DFT results

Li4Ta2O7 (P-1); HSE06 hybrid DFT; computed band gap 5.59 eV
Sr-Mg-Al compound SrMg4Al (Pmma); r2SCAN meta-GGA; volume-normalised absorption cross-section of a small spherical particle in water over 400–700 nm 11 μm²/μm³; volume-normalised absorption cross-section of a small spherical particle in water over 700–1350 nm 2.8 μm²/μm³
TlCuZrTe2S (Cmcm); r2SCAN+rVV10; Tl 6s partial density of states at the Fermi level per eV per Tl atom 0.00; Tl 6p partial density of states at the Fermi level per eV per Tl atom 0.002; Cu 3d partial density of states at the Fermi level per eV per Cu atom 0.009; Zr 4d partial density of states at the Fermi level per eV per Zr atom 0.039; Te 5s partial density of states at the Fermi level per eV per Te atom 0.00; Te 5p partial density of states at the Fermi level per eV per Te atom 0.016
zirconium(IV) oxide (Pca2_1), arsenic interstitial defect (As_i); r2SCAN with HSE06 band edges (remark: further charges may be stable); (+/3-) thermodynamic transition level above the valence band edge 3.66 eV; (+/3-) thermodynamic transition level below the conduction band edge 1.83 eV
magnesium iron nickel arsenide (Mg2Fe6Ni6As7) (P-6), double counting: fixed, bands: r2scan, kelvin: 600; r2SCAN+DMFT at 600 K with a fixed double counting, paramagnetic; paramagnetic DMFT band gap 0.0 eV; maximum persistent local magnetic moment along one axis in the paramagnetic state (DMFT) 1.36 Bohr magnetons
potassium thallium rhodium fluoride (K2TlRhF6) (Fm-3m); r2SCAN meta-GGA; hull distance 74 meV atom⁻¹; cohesive energy (E_coh) 3.78 eV per atom; ρ_calc 4.50 g/cm^3; formation enthalpy with spin-orbit coupling -2.313 eV per atom
MgZn7Se8 (F-43m), Zn on Mg's site, in the growth that favours it most; r2SCAN with HSE06 band edges (remark: Its formation energy is below zero at every Fermi level, so either the crystal takes up this defect in bulk, or a competing phase that would limit it isn't listed); E_f(q = +2, EF = E_VBM) 0.78 eV; E_f(q = 0, EF = E_VBM) -0.12 eV
Nb3CTe3 (P21/m); r2SCAN meta-GGA; Vzz(C) -0.85 ×10²¹ V/m²; C quadrupolar asymmetry parameter ηQ 0.30
α-strontium dibromide; r2SCAN+rVV10; root mean square atomic displacement (Sr, ∥ c, 298 K) 0.128 Å; rms thermal displacement of Sr atoms normal to the c axis at 298 K 0.128 Å; root mean square atomic displacement (Br, ∥ c, 298 K) 0.139 Å; rms thermal displacement of Br atoms normal to the c axis at 298 K 0.133 Å
Nb-Pd-Ga compound Nb6PdGa (Pm-3), (100) slab; r2SCAN meta-GGA; adsorption energy of intact N2 (r²SCAN) -3.68 eV
cesium lead zinc fluoride (Cs3PbZn2F9) (P-3m1); HSE06 hybrid DFT; computed lowest direct bandgap 6.42 eV; computed electronic band gap Eg with SOC included 5.09 eV; computed SOC-corrected minimum direct gap 5.69 eV
dysprosium nickel phosphide (DyNiP) (P6_3/mmc); r2SCAN meta-GGA; Dy 5d partial density of states at the Fermi level per eV per Dy atom 0.67; Ni 3d partial density of states at the Fermi level per eV per Ni atom 0.35; P 3p partial density of states at the Fermi level per eV per P atom 0.17
barium zinc fluoride (Cmc2_1), substitutional potassium on the barium site (KBa); r2SCAN with HSE06 band edges (remark: further charges may be stable); ZPL of the conduction-band-to-defect transition (initial charge state 0) 5.28 eV; relaxation energy E_rel (electron capture, initial charge 0) 1.67 eV; average phonon energy ⟨ħω⟩ for electron trapping at a defect of charge 0 60 meV; lower bound on the electron–phonon coupling strength (Huang–Rhys S) for electron capture at defect charge 0 27.9; classical electron capture barrier ΔEb (initial charge 0) 1.94 eV; luminescence band maximum for radiative capture of an electron by the defect with charge 0 3.61 eV
LaIn2S4 (Cmcm); r2SCAN meta-GGA; DOS at EF 0.24 per eV per atom
Li4SrLa3V6O18 (P4/mmm), (100) surface; r2SCAN meta-GGA; surface energy σ 1.07 J/m²
tricalcium diphosphide (Ia-3); r2SCAN+rVV10; Vzz(Ca) -2.49 ×10²¹ V/m²; Ca quadrupolar asymmetry parameter ηQ 0.45; magnitude of the Ca quadrupole coupling constant 2.46 MHz; highest-frequency Ca NQR line 0.516 MHz